monoclinic C$_{5}$H$_{10}$N$_{2}$O [Cc] was studied in r²SCAN+rVV10, where its nearest neighbours (H–O) equals 0.99 Å, its nearest neighbours (H–N) equals 1.03 Å, its nearest neighbours (C–H) equals 1.08 Å, its nearest neighbours (C–N) equals 1.33 Å and its nearest neighbours (C–C) equals 1.37 Å. Within r²SCAN+rVV10, trigonal La$_{3}$N$_{2}$ [P$\bar{3}$m1] is found to have a nearest neighbours (La–N) of 2.48 Å. tetragonal Pd$_{2}$Pt$_{3}$Ag [P4/mmm] was studied in DFT (r2SCAN), where its nearest neighbours (Ag–Ag) equals 2.77 Å, its nearest neighbours (Pd–Pd) equals 2.77 Å and its nearest neighbours (Pt–Pt) equals 2.77 Å. tetragonal HfZrTiIn [P4/nmm] was studied in DFT (r2SCAN), where its nearest neighbours (Hf–Hf) equals 3.02 Å, its nearest neighbours (Ti–Ti) equals 3.02 Å and its nearest neighbours (Zr–In) equals 3.02 Å. Within DFT (r2SCAN), hexagonal SrRh$_{2}$Si [P6$_{3}$/mmc] is found to have a nearest neighbours (Rh–Si) of 2.34 Å, a nearest neighbours (Sr–Rh) of 3.13 Å and a nearest neighbours (Sr–Sr) of 3.16 Å. tetragonal LaY$_{4}$Rh$_{5}$ [P4/mmm] was studied in DFT (r2SCAN), where its nearest neighbours (Y–Rh) equals 2.94 Å and its nearest neighbours (La–Rh) equals 3.10 Å. BaSrPd4 [F-43m] was studied in DFT (r2SCAN), where its nearest neighbours (Pd–Pd) equals 2.80 Å, its nearest neighbours (Ba–Pd) equals 3.29 Å and its nearest neighbours (Sr–Pd) equals 3.29 Å. Within DFT (r2SCAN), cubic Sc$_{4}$ON$_{3}$ [Pm$\bar{3}$m] is found to have a nearest neighbours (Sc–N) of 2.24 Å and a nearest neighbours (Sc–O) of 2.24 Å. Within r²SCAN+U, Y2MgCrO6 [P-1] is found to have a nearest neighbours (Cr–O) of 1.88 Å, a nearest neighbours (Mg–O) of 2.00 Å and a nearest neighbours (Y–O) of 2.23 Å. Ag12Ga6Al [R-3] was studied in DFT (r2SCAN), where its nearest neighbours (Ag–Ga) equals 2.79 Å and its nearest neighbours (Ag–Al) equals 2.84 Å. rhombohedral Pd$_{2}$Zn$_{3}$ [R$\bar{3}$m] was studied in DFT (r2SCAN), where its nearest neighbours (Pd–Zn) equals 2.58 Å. orthorhombic Ca$_{3}$Zn$_{4}$Ge$_{4}$ [Immm] was studied in DFT (r2SCAN), where its nearest neighbours (Zn–Ge) equals 2.40 Å, its nearest neighbours (Ca–Zn) equals 3.18 Å and its nearest neighbours (Ca–Ge) equals 3.19 Å. tetragonal Y$_{2}$Ni$_{3}$IrAs$_{4}$ [P$\bar{4}$m2] was studied in DFT (r2SCAN), where its nearest neighbours (Ni–As) equals 2.30 Å, its nearest neighbours (Ir–As) equals 2.46 Å and its nearest neighbours (Y–As) equals 3.12 Å. NiU3O10 [P-1] was studied in r²SCAN+U, where its nearest neighbours (U–O) equals 1.84 Å and its nearest neighbours (Ni–O) equals 2.00 Å. Li4ZnNpO6 [C2] was studied in DFT (r2SCAN), where its nearest neighbours (Np–O) equals 2.03 Å, its nearest neighbours (Li–O) equals 2.09 Å and its nearest neighbours (Zn–O) equals 2.11 Å. Sr2Ni5Ga4 [Fmmm] was studied in DFT (r2SCAN), where its nearest neighbours (Ni–Ga) equals 2.37 Å and its nearest neighbours (Sr–Ga) equals 3.15 Å.